First-principles data

crystal  space group  theory  result
Pt3In  Cmmm  BEEF-vdW  volume of the conventional unit cell (Z = 2) 136.6 Å³; volume per atom 17.08 Å³
cubic perovskite barium ruthenate  -  SevenNet-0 (machine-learned potential)  volume of the conventional unit cell 67.27 Å³; number of atoms in the cell 5
Mg5S4Te  I-4m2  SevenNet-l3i5+D3(BJ) (machine-learned potential)  volume of the conventional unit cell 483.0 Å³; number of formula units Z 2; volume per atom 24.15 Å³
Sn2Ag2Ca  I4/mmm  DFT (PBEsol)  volume of the conventional unit cell (10 atoms) 237.5 Å³
Sb2ScAlO6  R3m  OFR2  volume of the conventional unit cell (hexagonal axes) 386.0 Å³; number of atoms in the cell 30
Au2Mo3Ti3  R32  DFT (PBEsol)  volume of the conventional unit cell (hexagonal axes, 24 atoms) 377.2 Å³
MnCa3N3  R-3  DFT (r2SCAN)  volume of the conventional unit cell (hexagonal axes, Z = 6) 658.1 Å³
AgSrGe3  I4mm  BEEF-vdW  volume of the conventional unit cell 232.7 Å³; number of formula units Z 2
CdSb2S4  C2/m  hybrid DFT (HSE06)  volume of the conventional unit cell (Z = 4) 749.3 Å³; volume per atom 26.76 Å³
NaLiLuSbS4  P2/m  DFT (PBEsol)  volume of the conventional unit cell 164.7 Å³; number of atoms in the cell 8
RbK2SnBS5  Cm  r²SCAN+rVV10  volume of the conventional unit cell (20 atoms) 578.0 Å³
NaAlO2 (sodium metaaluminate)  I-42d  DFT (r2SCAN)  volume of the conventional unit cell (16 atoms) 193.3 Å³
NbTaScYO8  P2  SevenNet-0 (machine-learned potential)  volume of the conventional unit cell 151.8 Å³; number of atoms in the cell 12; volume per atom 12.65 Å³
CoTl2TeO7  Imma  r²SCAN+U  volume of the conventional unit cell 546.0 Å³; number of atoms in the cell 44
Cu4HgP2  C2/m  DFT (PBEsol)  volume of the conventional unit cell 237.9 Å³; number of atoms in the cell 14
Ir2MoTa  Cmmm  DFT (PBEsol)  volume of the conventional unit cell 120.6 Å³; number of formula units Z 2
SnSe3  P4/mmm  DFT (PBEsol)  volume of the conventional unit cell (Z = 1) 95.19 Å³
Pt2PdMn  P4mm  MACE-MPA-0 (machine-learned potential)  volume of the conventional unit cell 121.9 Å³; number of formula units Z 2
Rh3LaGe2  P6/mmm  DFT (r2SCAN)  volume of the conventional unit cell (Z = 1) 105.5 Å³; volume per atom 17.58 Å³
Y2Zr2O7 (yttrium zirconate)  P1  DFT (r2SCAN)  volume of the conventional unit cell (11 atoms) 144.0 Å³
GeSi5C5Sn  Cm  DFT (PBEsol)  volume of the conventional unit cell (Z = 2) 302.2 Å³
Ir3Pd3GeSi2  P-6  LAK  volume of the conventional unit cell (9 atoms) 134.9 Å³
NpPtPb2O6  C2/m  DFT (r2SCAN)  volume of the conventional unit cell 299.8 Å³; number of atoms in the cell 20
PtNiY2C  P4/mmm  MACE-MPA-0 (machine-learned potential)  volume of the conventional unit cell 89.51 Å³; number of atoms in the cell 5